DFT results

| Compound | Space group | Case | Method | Remark | Result | measured |
|---|---|---|---|---|---|---|
| Bi1 S5 Sb1 Sn2 | R3m, no. 160 | - | r2SCAN+rVV10 | - | formation energy -0.41 eV per atom | - |
| Na1 Nb1 Se2 | P6_3/mmc, no. 194 | - | HSE06 | - | calculated least direct gap 1.52 eV; calculated band gap with spin-orbit coupling 0.97 eV | - |
| In2 Mg8 Ni1 | Immm, no. 71 | - | r²SCAN | - | field gradient Vzz (Ni) -2.20 ×10²¹ V/m²; field gradient's asymmetry (Ni) 0.79; quadrupole coupling size (Ni) 8.63 MHz; highest NQR line (Ni) 4.75 MHz; field gradient Vzz (In) -4.03 ×10²¹ V/m²; field gradient's asymmetry (In) 0.02 | - |
| Mg6 O8 Sn1 | Fm-3m, no. 225 | native O interstitial (O_i) | HSE06 | The perfect crystal gains by a distortion that a defect or a carrier set off in another calculation, so it is probably unstable at 0 K, and these numbers are for the undistorted form | transition level above valence band (+2/0) 0.56 eV; transition level below conduction band (+2/0) 5.01 eV; transition level above valence band (0/-1) 4.35 eV; transition level below conduction band (0/-1) 1.23 eV; transition level above valence band (-1/-2) 4.57 eV; transition level below conduction band (-1/-2) 1.00 eV | - |
| cerussite (PbCO3) | Pnma | - | PBE+D3 | D3 may have made this false | lattice constant a 6.250 Å; lattice constant b 5.260 Å; lattice constant c 8.647 Å | a = 5.19 Å (oP20, on the paper's own axes) |
| Mg1 Pd6 Y1 | P4/mmm, no. 123 | - | r²SCAN | - | mean Bader charge (Y) 1.74 e; mean Bader charge (Mg) 1.61 e; mean Bader charge (Pd) -0.56 e | - |
| F1 H3 K2 Mg1 | Immm, no. 71 | +2% biaxial strain parallel to (001) | r²SCAN | - | energy relative to the unstrained cell 2.668 meV/atom; mean in-plane stress, positive in tension 1.322 GPa | - |
| melt-quenched amorphous Te-Cu-As-Se (30 at.% Cu, 10 at.% As and 6 at.% Se, balance Te) | - | - | r2SCAN+rVV10 | a learned potential made the glass | harmonic heat capacity (500 K) 0.246 J/(g K); harmonic heat capacity (600 K) 0.247 J/(g K) | - |
| CuPt-ordered Ga2AsP | R3m, no. 160 | temperature: 300 K | r²SCAN | - | cubic forces at classical thermal displacements percent of harmonic 15; four phonon percent of heat carrying phonons scattering 8; tunnelling percent of conductivity 0.00 | - |
| Pb5 Se4 Te1 | P-6m2, no. 187 | - | PET-OMat-S (machine-learned potential) | - | shear modulus (Hill average) 7.63 GPa; Young's modulus (Hill average) 21.38 GPa; energy relative to the P3m1 order 0.817 meV/atom; Poisson's ratio (Hill average) 0.401 | - |
| S3 Sb8 | R-3m, no. 166 | 121Sb Mössbauer spectrum | r2SCAN+rVV10 | - | mean isomer shift against InSb -3.97 mm/s | - |
| Fe1 Ga2 Se4(0 0 1) slab | I-4, no. 82 | a half-occupied layer of Ga termination above 2 Se, from the bulk band edges | HSE06 | - | surface electron affinity 3.77 eV | - |
| rutile SnO2 | P42/mnm | - | PBE0 | - | lattice constant a 4.753 Å; lattice constant c 3.189 Å | a = 4.74, c = 3.19 Å (rutile) |
| Ba2 F9 Mg2 Rb1 | R3m, no. 160 | - | r²SCAN | - | mean electron effective mass 0.50 electron masses | - |
| TbYCu2O4 | P-3m1 | - | r²SCAN | 4f levels left out | energy above hull 23 meV/atom; density 5.90 g/cm³ | - |
| chalcopyrite zinc tin antimonide | - | +1.2% biaxial strain parallel to (001) | LDA | - | lowest optical phonon at the zone centre (negative if imaginary) 48.50 cm⁻¹ | - |
| Cl2 Cs2 I2 Pu1 | I4/mmm, no. 139 | - | r2SCAN+rVV10 | - | formation energy -1.99 eV per atom | - |
| Al1 Cu1 Se4 Zn2 | I-42m, no. 121 | interstitial H (H_i), under the most favorable growth conditions for the defect | r2SCAN with HSE06 band edges | - | formation energy with Fermi level in mid gap 1.99 eV | - |
| stannite Cu2CdSiTe4 | I-42m, no. 121 | F on the Te site (F_Te) | r2SCAN+rVV10 with HSE06 band edges | - | transition level above valence band (+1/-1) 0.96 eV; transition level below conduction band (+1/-1) 0.33 eV | - |
| TlTi5Se8 | C2/m | - | r²SCAN | One compound that might be among its lowest competing phases, TlTi12Se16 (structure by analogy, space group P-1, with 29 atoms in its primitive cell), went uncalculated, so the energy above the hull may be too low | energy above hull 0.0 meV/atom | - |
| F6 Mn1 Sn1 | R-3, no. 148 | - | r2SCAN+U | - | rms displacement at 298 K (Mn, c) 0.099 Å; rms displacement at 298 K (Mn, perpendicular to c) 0.108 Å; rms displacement at 298 K (Sn, c) 0.090 Å; rms displacement at 298 K (Sn, perpendicular to c) 0.099 Å; rms displacement at 298 K (F, c) 0.139 Å; rms displacement at 298 K (F, perpendicular to c) 0.136 Å | - |
| Ru | P63/mmc | - | r²SCAN | - | electron phonon coupling lambda 0.89; three lowest branches share of lambda 44 %; superconducting temperature 10 K; superconducting temperature anisotropic 10 K; superconducting temperature by McMillan's formula 10 K; superconducting temperature by Allen and Dynes formula 11 K | Ru (hcp, P63/mmc): electron–phonon coupling constant = 0.47; Ru (α, P63/mmc): superconducting temperature = 0.49 K |
| hexagonal delafossite copper scandium oxide | - | - | r²SCAN | - | vibrational free energy (50 K) 62 meV/atom; vibrational free energy (100 K) 60 meV/atom; vibrational free energy (200 K) 49 meV/atom; vibrational free energy (298 K) 30 meV/atom; vibrational free energy (600 K) -63 meV/atom; vibrational free energy (1000 K) -243 meV/atom | - |
| As2S1.125Se1.875 | P2_1/c, no. 14 | random solid solution | r2SCAN+rVV10 | - | mean nearest neighbour distances (As–S) 2.28 Å; mean nearest neighbour distances (As–Se) 2.42 Å | - |
| Au2 Bi1 In1 | Pmmn, no. 59 | - | r²SCAN | - | density of states within about 0.4 eV of the Fermi level 0.369 states/eV per atom | - |
| BaFe4O7 | P63/m | neutral Fe vacancy, site 4e at 0 0 0.12, Fe-rich | r2SCAN+U | - | formation energy 6.84 eV | - |
| Hf2 S4 Se2 Ti1 | Cm, no. 8 | - | LDA | doubtful: the gap is so narrow that the bands may be inverted | mean electron effective mass 0.59 electron masses | - |
| O7 Ru2 W1 | P2_1/c, no. 14 | - | r2SCAN+rVV10 | - | net magnetic moment 0.00 μB per atom | - |
| Pd2 Sn1 Sr1 | R-3m, no. 166 | - | r²SCAN | - | shear modulus 26.6 GPa; Young's modulus 69.8 GPa; Poisson ratio 0.31; density 7.24 g/cm³; hydrostatic bulk modulus 55.9 GPa; universal anisotropy index 1.4 | - |
| Cl6 Cs2 Na1 Tl3 | C2/m, no. 12 | - | r2SCAN + SOC | - | valence spin splitting 0.00 meV; valence spin splitting coefficient α 0.00 eV Å; conduction spin splitting 0.00 meV; conduction spin splitting coefficient α 0.00 eV Å | - |
| Ag1 Rh4 Ti5 | P4/mmm, no. 123 | - | PBEsol | - | volume 14.9 Å³ per atom | - |
| Br8 Fe2 Li1 Tl1 | C2/m, no. 12 | - | HSE06 | - | calculated band gap 2.71 eV | - |